| formula | space group | functional | result |
|---|---|---|---|
| Na2PbUCl8 | P2/m | r²SCAN+U | absolute value of the spin moment μS at the U site (SOC included) 1.75 Bohr magnetons; net spin moment μS from a spin-orbit calculation 1.89 μB per formula unit |
| AgCrPuO6 | P-31c | r²SCAN+U | absolute value of the spin moment μS at the Ag site (SOC included) 0.30 Bohr magnetons; absolute value of the spin moment μS at the Cr site (SOC included) 2.03 Bohr magnetons; absolute value of the spin moment μS at the Pu site (SOC included) 1.52 Bohr magnetons; absolute value of the spin moment μS at the O site (SOC included) 0.17 Bohr magnetons; net spin moment μS from a spin-orbit calculation 2.95 μB per formula unit |
| Bi4MnTe7 | C2/m | r²SCAN+rVV10 | absolute value of the spin moment μS at the Mn site (SOC included) 4.38 Bohr magnetons |
| AcPdIrO6 | P-31c | r2SCAN | absolute value of the spin moment μS at the Ir site (SOC included) 0.73 Bohr magnetons |
| Mn2FeIrP2 | Pmc21 | r2SCAN | absolute value of the spin moment μS at the Fe site (SOC included) 1.32 Bohr magnetons |
| PuRu2 | Fd-3m | r2SCAN | absolute value of the spin moment μS at the Pu site (SOC included) 4.60 Bohr magnetons; absolute value of the spin moment μS at the Ru site (SOC included) 0.95 Bohr magnetons; net spin moment μS from a spin-orbit calculation 3.15 μB per formula unit |
| Mn2TiSn | P4/mmm | r2SCAN | absolute value of the spin moment μS at the Mn site (SOC included) 3.49 Bohr magnetons; absolute value of the spin moment μS at the Ti site (SOC included) 1.41 Bohr magnetons; net spin moment μS from a spin-orbit calculation 5.06 μB per formula unit |
| Ce2Hf2O5S2 | I4/mmm | r2SCAN | absolute value of the spin moment μS at the Ce site (SOC included) 0.95 Bohr magnetons; net spin moment μS from a spin-orbit calculation 1.98 μB per formula unit |
| NpSbBr6 | C2 | r²SCAN+rVV10 | absolute value of the spin moment μS at the Np site (SOC included) 3.63 Bohr magnetons |
| PaNiRh2 | P4/mmm | r2SCAN | absolute value of the spin moment μS at the Ni site (SOC included) 0.30 Bohr magnetons; net spin moment μS from a spin-orbit calculation 0.36 μB per formula unit |
| Ga2NpCl6 | P42/mnm | r²SCAN+U | absolute value of the spin moment μS at the Np site (SOC included) 2.74 Bohr magnetons |
| Ba4EuPt3O12 | C2/m | r2SCAN | absolute value of the spin moment μS at the Eu site (SOC included) 5.83 Bohr magnetons; net spin moment μS from a spin-orbit calculation 5.14 μB per formula unit |